formula & space group & theory & result \\
\hline
Rb3KCl4F4 & Amm2 & r²SCAN & unit cell volume 577.8 Å³; number of formula units Z 2; volume per atom 24.07 Å³ \\
RuCo2Si6 & P-3m1 & MACE-MPA-0 (machine-learned potential) & unit cell volume (9 atoms) 123.2 Å³; volume per atom 13.69 Å³ \\
TiSn2S6 & C2/m & vdW-DF2 & unit cell volume 439.3 Å³; number of formula units Z 2 \\
Al4Ni & R-3m & HSE06 & unit cell volume (hexagonal axes, 15 atoms) 220.4 Å³ \\
C26H24CuF2N4O8 & P-1 & r2SCAN+rVV10 & unit cell volume 626.0 Å³; number of formula units Z 1 \\
SnMn2CuCl8 & P2/m & r2SCAN+U & unit cell volume 288.2 Å³; number of formula units Z 1 \\
NbGdN2S & Cmcm & PBE & unit cell volume 310.2 Å³; number of formula units Z 4 \\
Sn2CdPbSe4 & C2/m & PBEsol & unit cell volume 415.0 Å³; number of formula units Z 2 \\